Simulation summary

Pd5Rh [Cmmm, No. 65] was studied in GGA-PBEsol, where its volume of the unit cell equals 172.5 Å³ and its number of formula units Z equals 2. Within PET-MAD-S 1.6 (machine-learned potential), GeC [R3m, No. 160] is found to have a volume of the unit cell (hexagonal axes) of 500.6 Å³ and a number of formula units Z of 21. Within PET-OMat-S (machine-learned potential), Ag2BaGeS3Se [P21, No. 4] is found to have a volume of the unit cell (Z = 2) of 409.0 Å³ and a volume per atom of 25.57 Å³. Cs2LaYZn2Te6 [C2/m] was studied in PET-MAD-S 1.6 (machine-learned potential), where its volume of the unit cell equals 911.8 Å³, its number of formula units Z equals 2 and its volume per atom equals 37.99 Å³. Within HSE, Ti2GeC [R3m, No. 160] is found to have a volume of the unit cell (hexagonal axes, Z = 3) of 157.9 Å³. Ba4SbBr5 [C2/m] was studied in GGA-PBEsol, where its volume of the unit cell (20 atoms) equals 777.5 Å³. Within r2SCAN+rVV10, Sc2Ni4SiGeC2 [Amm2] is found to have a volume of the unit cell of 247.1 Å³ and a number of formula units Z of 2. Ga13P2 [R-3m, No. 166] was studied in PET-MAD-S 1.6 (machine-learned potential), where its volume of the unit cell (hexagonal axes, Z = 3) equals 1030 Å³. chalcopyrite ZnSnP2 [I-42d] was studied in HSE06+D3, where its volume of the unit cell (Z = 4) equals 350.2 Å³. Within r²SCAN, CrO3H2 [P1, No. 1] is found to have a volume of the unit cell of 94.20 Å³, a number of atoms in the cell of 12 and a volume per atom of 7.850 Å³. NaKRbSb [P63mc, No. 186] was studied in GGA-PBEsol, where its volume of the unit cell (Z = 2) equals 308.7 Å³. In5Rh6Ta [Cmmm, No. 65] was studied in DFT-LDA, where its volume of the unit cell (24 atoms) equals 377.5 Å³.